Computed values

r2SCAN run on Ce2MnScS6 in R3 finished: shortest Mn–S bond length = 2.53 angstrom, shortest Sc–S bond length = 2.54 angstrom, shortest Ce–S bond length = 2.77 angstrom
MACE-MPA-0 (machine-learned potential) run on TaMoFe4 in P-3m1, +1.2% biaxial strain parallel to (0001) finished: E(ε) − E(0) = 3.246 meV/atom, average in-plane stress (tensile positive) = 3.345 GPa
r2SCAN run on PtAuIn in Pmc2_1 finished: ρλ figure of merit along the worst transport axis = 23.9 ×10⁻¹⁶ Ω m²
r²SCAN shifted to the HSE06 gap run on Ag2GaBO4 in I-4 finished: refractive index for 589 nm light polarised normal to the c axis = 2.10, n (E ∥ c, λ = 589 nm) = 2.07